Simulation summary

r2SCAN meta-GGA predicts that normal spinel magnesium aluminum oxide has a hole Fröhlich mass of 8.1 m0 and an electron effective mass in the Fröhlich model of 0.40 m0.